| Compound | Symmetry | Functional | Root mean square displacement (RMSD) of magnesium atoms along a single axis at 0 K [pm] | Root mean square displacement (RMSD) of magnesium atoms along a single axis at 300 K [pm] | Root mean square displacement (RMSD) of zinc atoms along a single axis at 0 K [pm] | Root mean square displacement (RMSD) of zinc atoms along a single axis at 300 K [pm] | Root mean square displacement (RMSD) of selenium atoms along a single axis at 0 K [pm] | Root mean square displacement (RMSD) of selenium atoms along a single axis at 300 K [pm] |
|---|---|---|---|---|---|---|---|---|
| orthorhombic ordered Mg0.5Zn0.5Se | Pmc21 | r2SCAN | 6.0 | 12.0 | 5.0 | 12.0 | 4.4 | 10.7 |